Calculated properties

r²SCAN+rVV10 with HSE06 band edges run on Ca3In2As4 (Pnnm), In-on-As antisite (InAs), site 4g at 0.23 0.83 0, in the growth that favours it most finished: formation energy at the VBM for charge state +2 = 2.10 eV, formation energy at the VBM for charge state +1 = 1.72 eV, formation energy at the VBM for charge state 0 = 1.56 eV, formation energy at the VBM for charge state -1 = 2.02 eV, formation energy at the VBM for charge state -2 = 3.04 eV
r²SCAN + SOC run on C14 HfAl2, n-type carriers (remark: The undoped crystal's own electrons and holes change the coefficient by 10 μV/K or more up to 10²¹ per cm³ at 300 K, up to 10²¹ at 600 K and up to 10²¹ at 900 K, and the second set's often at heavier doping and lower temperature too. Those values hang on the overlap, and on giving electrons and holes the same relaxation time. HSE06 gives these bands no gap) finished: S (900 K, doping 1e+18 cm⁻³) = -8 μV K⁻¹, S (900 K, doping 1e+20 cm⁻³) = -11 μV K⁻¹, S (900 K, doping 1e+21 cm⁻³) = -33 μV K⁻¹
r²SCAN+rVV10 run on C20H14Cl2N2 (P-1) finished: hole mass 8° off [011] = 5.7 m_0, hole mass 11° off [1−11] = 14 m_0, hole mass 13° off [110] = 25 m_0
DFT-r2SCAN run on MnPaP2N6 (C2/c) finished: principal EFG component V_zz at the Mn site = 2.62 ×10²¹ V/m², (V_xx − V_yy)/V_zz at the Mn site = 0.33, absolute value of eQV_zz/h at the manganese nucleus = 20.9 MHz, Mn NQR frequency ν_NQR (highest line) = 6.15 MHz, principal EFG component V_zz at the P site = -3.79 ×10²¹ V/m², (V_xx − V_yy)/V_zz at the P site = 0.46
DFT-r2SCAN run on PtAuGa4 (P4/mmm) finished: worst-axis ρ_0λ = 10.9 ×10⁻¹⁶ Ω m²
DFT-r2SCAN run on V5Si3 (I4/mcm) (remark: without LO-TO splitting) finished: ω_max(Γ) = 556 cm⁻¹
DFT (LDA) run on Bi2Ge2O7 (Fd-3m) (remark: doubtful: it includes the strain energy of another functional's geometry) finished: ΔH_f = -1.77 eV/atom
r²SCAN+rVV10 run on PrSbTe (P4/nmm) finished: N_5d(E_F) of Pr in states/(eV·Pr atom) = 0.052, N_5s(E_F) of Sb in states/(eV·Sb atom) = 0.025, N_5p(E_F) of Sb in states/(eV·Sb atom) = 0.18, N_5s(E_F) of Te in states/(eV·Te atom) = 0.006, N_5p(E_F) of Te in states/(eV·Te atom) = 0.27
DFT-HSE06 run on ordered In0.125Al0.875N (Cm), neutral vacant Al site (VAl) (site 3 of 5), 32-atom cell, from the pure elements finished: ΔE_f = 9.27 eV
DFT-PBEsol run on Na2TiF6 (P-31m), on the lattice of Ag2TiF6 finished: average nearest-neighbour interatomic distance = 2.009 Å, average Na-site bond length (6 nearest neighbors) = 2.409 Å
DFT-r2SCAN run on Yb2BiO2(AsO4) (Cmc21) finished: Yb atomic magnetic moment μ(Yb) = 0.13 μ_B
r²SCAN+rVV10 run on C12H13Br2OP (Cc) finished: C 2p electron count per atom (filled states) = 2.9, occupied C 2p band centre relative to the VBM = -4.12 eV, H 1s electron count per atom (filled states) = 0.7, occupied H 1s band centre relative to the VBM = -4.92 eV, P 3p electron count per atom (filled states) = 1.8, occupied P 3p band centre relative to the VBM = -4.84 eV